Nb4NiSi (P4/mcc, No. 124) | GGA-PBE | volume of the conventional unit cell (Z = 2): 192.8 Å³
stannite Cu2ZnSiTe4 (I-42m) | LDA | volume of the conventional unit cell (Z = 2): 414.9 Å³ | volume per atom: 25.93 Å³
Ag2GeTeS2 (Cmc21, No. 36) | r²SCAN | volume of the conventional unit cell (Z = 4): 606.0 Å³ | volume per atom: 25.25 Å³
Cs2Co2O5 (Cmce, No. 64) | r2SCAN+rVV10 | volume of the conventional unit cell: 699.8 Å³ | number of formula units Z: 4
WRh2Al (P4/mmm, No. 123) | GGA-PBEsol | volume of the conventional unit cell (Z = 1): 55.05 Å³ | volume per atom: 13.76 Å³
CsNiCu5AlGe2 (P3m1) | r²SCAN | volume of the conventional unit cell: 175.3 Å³ | number of formula units Z: 1
L10 NiZn (P4/mmm) | GGA-PBE | volume of the conventional unit cell: 24.20 Å³ | number of atoms in the cell: 2
V3S5Se (P3m1, No. 156) | HSE06+D3(BJ) | volume of the conventional unit cell (9 atoms): 149.0 Å³
wurtzite AlN | LDA | volume of the conventional unit cell: 40.84 Å³ | number of formula units Z: 2 | volume per atom: 10.21 Å³
Tl3TaS2Se2 (Fmm2) | GGA-PBE | volume of the conventional unit cell: 1009 Å³ | number of atoms in the cell: 32
In2NP (P3m1, No. 156) | LDA | volume of the conventional unit cell (Z = 1): 77.92 Å³ | volume per atom: 19.48 Å³
Nb2Pt3 (Immm, No. 71) | r²SCAN | volume of the conventional unit cell: 160.5 Å³ | number of formula units Z: 2 | volume per atom: 16.05 Å³
Nowotny–Juza LiZnN | AM05 | volume of the conventional unit cell: 114.5 Å³ | number of formula units Z: 4 | volume per atom: 9.540 Å³
Hg2SO4 (P2/c, No. 13) | r2SCAN+D3 | volume of the conventional unit cell (Z = 2): 232.7 Å³
Mn2Fe(PO4)3 (C2/c, No. 15) | r2SCAN+U | volume of the conventional unit cell: 854.6 Å³ | number of formula units Z: 4
Rb2Cu2HfTe4 (C222) | PET-OMat-S (machine-learned potential) | volume of the conventional unit cell (Z = 2): 588.1 Å³
Ag2InAlSe4 (I-4, No. 82) | r²SCAN | volume of the conventional unit cell: 420.4 Å³ | number of atoms in the cell: 16 | volume per atom: 26.27 Å³
AgGaTe2 (I-42d, No. 122) | r²SCAN | volume of the conventional unit cell: 491.2 Å³ | number of formula units Z: 4
K2Zn6O7 (P42/mnm, No. 136) | r²SCAN | volume of the conventional unit cell: 388.8 Å³ | number of atoms in the cell: 30
Na3Tb3ThCl16 (C2, No. 5) | r²SCAN | volume of the conventional unit cell: 1141 Å³ | number of formula units Z: 2
TiAgGa2 (P-6m2) | LDA | volume of the conventional unit cell (Z = 1): 62.04 Å³
CaZn2WN4 (Pbca, No. 61) | r²SCAN | volume of the conventional unit cell: 867.8 Å³ | number of atoms in the cell: 64
delta-YH2 (Fm-3m) | r²SCAN | volume of the conventional unit cell: 140.7 Å³ | number of atoms in the cell: 12
Sc3TaRu4 (I4/mmm, No. 139) | r²SCAN | volume of the conventional unit cell: 256.8 Å³ | number of formula units Z: 2